We ran r²SCAN with HSE06 band edges on Co on Mg's site in CaMg3GeN4 (space group Cm) (site 2a at 0.34 0 0.54) (remark: further charges may be stable) and found that its zero-phonon line for hole capture in charge state 0 is 1.20 eV, its lattice relaxation energy for hole capture by the 0 charge state is 0.87 eV, its mean phonon energy E_ph for capture of a hole by the 0 charge state is 42 meV, its lower bound on the Huang–Rhys factor S for hole capture in charge state 0 is 20.7 and its classical energy barrier for hole capture by multiphonon emission at charge 0 is 0.03 eV.

We ran DFT (PBEsol) on FeRuSi2 (space group P4/mmm) and found that its bulk modulus B_0 is 263 GPa.